- ZrTi2O5 [P2/c]: r²SCAN+U calculated band gap E_g 0.94 eV
- tetragonal ordered Ba₀.₂₅Sr₀.₇₅InP [#107]: HSE06 E_form -0.77 eV per atom
- ZnNi2IrO6 [R3]: r²SCAN+U and HSE06 largest squared electromechanical coupling factor for thickness-shear vibration 20.2 %, maximum e_31,f of a clamped film 2.21 C/m², maximum energy harvesting figure of merit 23.6 GPa
- monoclinic Ti₂Nb₃Ta₂C₇ [#8], neutral C vacancy (site 3 of 7), simulation box of 42 atoms: r²SCAN+SOC density of states N(E) averaged over approximately E_F ± 0.4 eV 0.317 states/eV per atom
- orthorhombic ScSn [#63]: r2SCAN elastic constant C11 117 GPa, elastic constant C12 35.9 GPa, elastic constant C13 75.3 GPa, elastic constant C22 164 GPa, elastic constant C23 24.1 GPa, elastic constant C33 129 GPa
- cubic Mg₃Mo₂Al₁₈ [#227]: r2SCAN volume-specific absorption cross-section σ_abs/V of a small sphere in H₂O (400–700 nm) 8.3 μm²/μm³, volume-specific absorption cross-section σ_abs/V of a small sphere in H₂O (700–1350 nm) 2.7 μm²/μm³
- monoclinic C₁₁H₁₃BrN₂O [#4]: HSE06 calculated smallest direct band-gap energy E_g,dir 4.99 eV, calculated energy gap including spin-orbit interaction 4.92 eV
- tetragonal Ca₃Zn₂In [#123]: r2SCAN imaginary part of the interband dielectric function at 0.5 eV 42, imaginary part of the interband dielectric function at 0.75 eV 22, imaginary part of the interband dielectric function at 1 eV 9.7, imaginary part of the interband dielectric function at 1.25 eV 7.1, imaginary part of the interband dielectric function at 1.5 eV 8.0, imaginary part of the interband dielectric function at 2 eV 11